Simulation summary

MnF₂(110) covered by Pd₂Ge(101̄1) was studied in r2SCAN+rVV10 with HSE06 band edges (remark: this method failed a lab check: a barrier's change between two metals on one substrate), where its n-type Schottky barrier equals 2.42 eV and its p-type Schottky barrier equals 2.40 eV.